Calculated properties

| Crystal | Symmetry | System | Functional | Result |
|---|---|---|---|---|
| Sc₃RuZn₂ | P4/mmm, No. 123 | ruthenium-99 Mössbauer spectra | DFT-r2SCAN | isomer shift against Ru metal (Ru) -0.05 mm/s; quadrupole coupling (Ru) 0.37 mm/s; field gradient Vzz (Ru) 4.84 ×10²¹ V/m²; field gradient's asymmetry (Ru) 0.00 |
| ScZr2Ru | Immm | 99Ru Mössbauer spectrum | DFT-r2SCAN | isomer shift against Ru metal (Ru) 0.04 mm/s; quadrupole coupling (Ru) -0.61 mm/s; field gradient Vzz (Ru) -7.90 ×10²¹ V/m²; field gradient's asymmetry (Ru) 0.72 |
| La4RuGa | C2/c | 99Ru Mössbauer spectrum | DFT-r2SCAN | isomer shift against Ru metal (Ru) 0.14 mm/s; quadrupole coupling (Ru) 1.16 mm/s; field gradient Vzz (Ru) 14.9 ×10²¹ V/m²; field gradient's asymmetry (Ru) 0.13 |
| La₂RuZn₆ | C2/m, No. 12 | ruthenium-99 Mössbauer spectra | DFT-r2SCAN | isomer shift against Ru metal (Ru) -0.38 mm/s; quadrupole coupling (Ru) 0.43 mm/s; field gradient Vzz (Ru) 5.58 ×10²¹ V/m²; field gradient's asymmetry (Ru) 0.11 |
| SrRuIrGe₂ | I4̄m2, No. 119 | ruthenium-99 Mössbauer spectra | DFT-r2SCAN | isomer shift against Ru metal (Ru) -0.54 mm/s; quadrupole coupling (Ru) 0.14 mm/s; field gradient Vzz (Ru) 1.79 ×10²¹ V/m²; field gradient's asymmetry (Ru) 0.00 |
| AgRuCl₆ | R3̄, No. 148 | ruthenium-99 Mössbauer spectra | DFT-r2SCAN | isomer shift against Ru metal (Ru) -0.25 mm/s; quadrupole coupling (Ru) 0.11 mm/s; field gradient Vzz (Ru) 1.41 ×10²¹ V/m²; field gradient's asymmetry (Ru) 0.04 |
| Co₂RuZnN | P4/mmm, No. 123 | ruthenium-99 Mössbauer spectra | DFT-r2SCAN | isomer shift against Ru metal (Ru) -0.50 mm/s; quadrupole coupling (Ru) 0.14 mm/s; field gradient Vzz (Ru) 1.80 ×10²¹ V/m²; field gradient's asymmetry (Ru) 0.00 |
| La₅Ru₃Al₂ | I2₁3, No. 199 | ruthenium-99 Mössbauer spectra | DFT-r2SCAN | isomer shift against Ru metal (Ru) 0.05 mm/s; quadrupole coupling (Ru) -1.24 mm/s; field gradient Vzz (Ru) -16.1 ×10²¹ V/m²; field gradient's asymmetry (Ru) 0.78 |
| MnNiRuSi | F4̄3m, No. 216 | ruthenium-99 Mössbauer spectra | DFT-r2SCAN | isomer shift against Ru metal (Ru) -0.30 mm/s; quadrupole coupling (Ru) 0.00 mm/s |
| Ca₂FeRuB₂ | P4̄m2, No. 115 | ruthenium-99 Mössbauer spectra | r2SCAN+rVV10 | isomer shift against Ru metal (Ru) 0.07 mm/s; quadrupole coupling (Ru) 0.88 mm/s; field gradient Vzz (Ru) 11.4 ×10²¹ V/m²; field gradient's asymmetry (Ru) 0.00 |
| NbNiRuRh | Pmmm, No. 47 | ruthenium-99 Mössbauer spectra | DFT-r2SCAN | isomer shift against Ru metal (Ru) -0.02 mm/s; quadrupole coupling (Ru) -0.39 mm/s; field gradient Vzz (Ru) -5.05 ×10²¹ V/m²; field gradient's asymmetry (Ru) 0.79 |
| BiIn₂RuO₈ | Cmmm, No. 65 | ruthenium-99 Mössbauer spectra | DFT-r2SCAN | isomer shift against Ru metal (Ru) 0.11 mm/s; quadrupole coupling (Ru) -1.45 mm/s; field gradient Vzz (Ru) -18.7 ×10²¹ V/m²; field gradient's asymmetry (Ru) 0.38 |
| SrCaRu | C2/m, No. 12 | ruthenium-99 Mössbauer spectra | r2SCAN+rVV10 | isomer shift against Ru metal (Ru) 0.29 mm/s; quadrupole coupling (Ru) 0.71 mm/s; field gradient Vzz (Ru) 9.20 ×10²¹ V/m²; field gradient's asymmetry (Ru) 0.24 |
| Ba3HoRu2O9 | P63/mmc | 99Ru Mössbauer spectrum | DFT-r2SCAN | isomer shift against Ru metal (Ru) -0.07 mm/s; quadrupole coupling (Ru) -0.74 mm/s; field gradient Vzz (Ru) -9.53 ×10²¹ V/m²; field gradient's asymmetry (Ru) 0.00 |
| Ru₂NbSn | I4/mmm, No. 139 | ruthenium-99 Mössbauer spectra | DFT-r2SCAN | isomer shift against Ru metal (Ru) -0.49 mm/s; quadrupole coupling (Ru) -0.02 mm/s; field gradient Vzz (Ru) -0.27 ×10²¹ V/m²; field gradient's asymmetry (Ru) 0.00 |
| RuAl3 | P42/mnm | 99Ru Mössbauer spectrum | DFT-r2SCAN | isomer shift against Ru metal (Ru) -0.19 mm/s; quadrupole coupling (Ru) -0.20 mm/s; field gradient Vzz (Ru) -2.60 ×10²¹ V/m²; field gradient's asymmetry (Ru) 0.86 |